First-principles data

Compound; Space group; Case; Functional; Remark; Result; measured
TaIr; P4/mmm, No. 123; -; PBEsol+SOC; -; lowest optical phonon at the zone centre (negative if imaginary) 125.4 cm⁻¹; -
Ta6MoW3; Amm2, No. 38; -; PET-MAD-S 1.6 (machine-learned potential); -; lowest optical phonon at the zone centre (negative if imaginary) 81.95 cm⁻¹; -
Ba3Zn2O5; Immm, No. 71; -; PBEsol; -; lowest optical phonon at the zone centre (negative if imaginary) -189.0 cm⁻¹; -
PdAuSn; F-43m, No. 216; -; HSE06; -; lowest optical phonon at the zone centre (negative if imaginary) 102.9 cm⁻¹; -
ZrPdAg2; I4/mmm; -; PBEsol; -; "lowest optical phonon at the zone centre (negative if imaginary) 116.2 cm⁻¹; resistivity from phonons at 300 K (in the basal plane) 36.76 μΩ cm; resistivity from phonons at 300 K (along c) 114.1 μΩ cm; electron-phonon coupling constant λ 0.575; electrons' mean free path at 300 K 4.786 nm"; -
Al2PSb; R3m, No. 160; uniaxial strain ε = +1.5% along [0001]; HSE06; -; lowest optical phonon at the zone centre (negative if imaginary) 48.64 cm⁻¹; -
HgCdC4N4S4; I-4, No. 82; -; r²SCAN; -; "lowest optical phonon at the zone centre (negative if imaginary) 28.90 cm⁻¹; mean electronic relative permittivity 3.424; long-wavelength refractive index (mean over directions) 1.850; birefringence (extraordinary less ordinary index) -0.208"; refractive index 1.728 (at 1060 nm, along c, 300 K)
Cd3ZnS3Te; Pm, No. 6; ε_biax = -0.5% in the (010) plane; PBEsol; -; lowest optical phonon at the zone centre (negative if imaginary) 40.04 cm⁻¹; -
Ga2Sb2Te5Se; Cm; -; PET-OMat-S+D3(BJ) (machine-learned potential); -; lowest optical phonon at the zone centre (negative if imaginary) 13.97 cm⁻¹; -
CdHg2Zn2Te5; R3m, No. 160; -; r²SCAN; -; lowest optical phonon at the zone centre (negative if imaginary) 17.16 cm⁻¹; -
CaMgZnAl; F-43m; at 1.5 GPa; LDA; -; lowest optical phonon at the zone centre (negative if imaginary) 124.7 cm⁻¹; -
Na2MoO2Se2; C2/c; -; HISS; doubtful: it relaxed to a cell whose proportions differ from the given one's by over 8%; lowest optical phonon at the zone centre (negative if imaginary) 37.02 cm⁻¹; -
Cd3Zn2S5; R3m, No. 160; -; r²SCAN; -; "lowest optical phonon at the zone centre (negative if imaginary) 30.44 cm⁻¹; mean electronic relative permittivity 5.513; long-wavelength refractive index (mean over directions) 2.348"; -
CaPb2WO6; C2/m, No. 12; -; r²SCAN; -; lowest optical phonon at the zone centre (negative if imaginary) -26.42 cm⁻¹; -
Hg2AsI2; P-1, No. 2; under 8 GPa; r2SCAN+D3(BJ); -; lowest optical phonon at the zone centre (negative if imaginary) 29.65 cm⁻¹; -
PtAu3; C2/m, No. 12; -; HISS; -; lowest optical phonon at the zone centre (negative if imaginary) 64.79 cm⁻¹; -
ScTiS; P4/nmm; -; SevenNet-0 (machine-learned potential); -; lowest optical phonon at the zone centre (negative if imaginary) 76.33 cm⁻¹; -
KMnF2Cl2; P4/mmm; -; PET-OMat-S (machine-learned potential); -; lowest optical phonon at the zone centre (negative if imaginary) 92.17 cm⁻¹; -
TaNbBi2; Pmm2, No. 25; ε_biax = -2% in the (010) plane; PET-MAD-S 1.6 (machine-learned potential); -; lowest optical phonon at the zone centre (negative if imaginary) 41.69 cm⁻¹; -
MgBe2ZnS4; P-42m; +1% biaxial strain in the (001) plane; SOGGA; -; lowest optical phonon at the zone centre (negative if imaginary) 109.3 cm⁻¹; -
BaCdAl; I4/mmm, No. 139; -; PET-OMAD-S (machine-learned potential); -; lowest optical phonon at the zone centre (negative if imaginary) 63.49 cm⁻¹; -
RbHI2; I4/mcm, No. 140; -; PBEsol; -; "lowest optical phonon at the zone centre (negative if imaginary) 21.43 cm⁻¹; mean electronic relative permittivity 3.496; long-wavelength refractive index (mean over directions) 1.870; birefringence (extraordinary less ordinary index) -0.284"; -
HgN2; C2/m, No. 12; -; PBEsol; -; lowest optical phonon at the zone centre (negative if imaginary) -37.66 cm⁻¹; -
HfNbMoN3; P312; -; PBEsol; -; "lowest optical phonon at the zone centre (negative if imaginary) 145.4 cm⁻¹; resistivity from phonons at 300 K (in the basal plane) 19.55 μΩ cm; resistivity from phonons at 300 K (along c) 29.33 μΩ cm; electron-phonon coupling constant λ 0.180; electrons' mean free path at 300 K 16.11 nm"; -